Calculated properties

monoclinic Sc4GeTe4 (C2/m, #12); r2SCAN+rVV10, Reuss's bound at 300 K; Reuss-averaged bulk modulus B_R at room temperature (r2SCAN+vdW): 48.7 GPa